[r2SCAN+rVV10] Sc3AsSe3 (I4132): unit cell volume = 1284 Å³, number of atoms in the cell = 56
[r2SCANh] tetragonal lithium gallium sulfide (LiGaS2) (I-42d): unit cell volume = 319.7 Å³, number of atoms in the cell = 16
[DFT-HSE06] monoclinic gallium(II) telluride: unit cell volume (24 atoms) = 801.6 Å³
[DFT-HSE06] monoclinic MnTiO4 (P2/c) (remark: not the ground state): unit cell volume = 114.7 Å³, number of atoms in the cell = 12, volume per atom = 9.561 Å³
[DFT-HSE06] RbZn2Br5 (C2): cell volume (Z = 2) = 565.8 Å³, volume per atom = 35.37 Å³
[DFT-HSE06] C40 niobium disilicide: volume of the unit cell (Z = 3) = 129.8 Å³
[r2SCAN+rVV10] orthorhombic Ga5PAs3Sb (Imm2): unit-cell volume (20 atoms) = 462.1 Å³, volume per atom = 23.10 Å³
[DFT-PBEsol] indium(III) nitride (InN): cell volume = 61.59 Å³, number of formula units Z = 2
[r2SCAN+rVV10] tetragonal gold monoiodide (AuI) (P42/ncm): conventional cell volume = 255.2 Å³, number of atoms in the cell = 8
[r2SCAN+U] monoclinic lanthanum cobalt manganite: unit cell volume = 237.0 Å³, number of atoms in the cell = 20
[r2SCAN+U] monoclinic Mn5O9 (P2/m): unit cell volume (Z = 1) = 142.1 Å³
[PET-OMat-S (machine-learned potential)] orthorhombic Al4GaN5 (Immm): cell volume V = 173.6 Å³, number of formula units Z = 2, volume per atom = 8.681 Å³